Calculated properties

Q: What does r²SCAN give for Hf₅Cd₂Sn₃B₆ [P3m1]?
A: The unit cell volume (Z = 1) is 248.2 Å³.

Task: estimate the rev-vdW-DF2 result for NaBa₂AgBr₆ [R3] (remark: doubtful: it relaxed to a cell whose proportions differ from the given one's by over 8%).
Answer: cell volume (hexagonal axes) 1010 Å³ and number of formula units Z 3

Task: estimate the GGA-PBEsol result for CaMg2Bi2 [P-3m1].
Answer: cell volume V 147.3 Å³ and number of atoms in the cell 5

Task: estimate the GGA-PBE result for LuAu₂ [I4/mmm].
Answer: conventional cell volume 121.9 Å³ and number of atoms in the cell 6

Task: estimate the GGA-PBE result for YBi₂O₄Cl [P4/mmm].
Answer: cell volume 140.3 Å³ and number of formula units Z 1

Q: What does PET-OMat-S (machine-learned potential) give for fergusonite LaNbO₄ [C2/c]?
A: The volume of the conventional unit cell (Z = 4) is 348.3 Å³ and the volume per atom is 14.51 Å³.

Q: What does r²SCAN give for Al₄GeS₇ [Pmn2₁]?
A: The conventional cell volume (24 atoms) is 573.6 Å³ and the volume per atom is 23.90 Å³.

Task: estimate the MACE-MPA-0 (machine-learned potential) result for L12 Ni₃Fe [Pm-3m].
Answer: volume of the unit cell 44.64 Å³ and number of formula units Z 1

Task: estimate the r2SCAN+D3(BJ) result for C₁₈H₂₂N₂O₄ [P-1] (remark: doubtful: the cell isn't fully relaxed).
Answer: unit cell volume (Z = 1) 389.5 Å³

Q: What does GGA-PBEsol give for LuFeSi [Pnma]?
A: The conventional cell volume is 183.0 Å³, the number of formula units Z is 4 and the volume per atom is 15.25 Å³.

Q: What does HISS give for Ti₂ZnAl₃ [R-3m]?
A: The volume of the conventional unit cell (hexagonal axes) is 275.7 Å³ and the number of atoms in the cell is 18.

Task: estimate the HSEsol result for β-Ga₂Se₃.
Answer: unit cell volume (Z = 4) 486.2 Å³ and volume per atom 24.31 Å³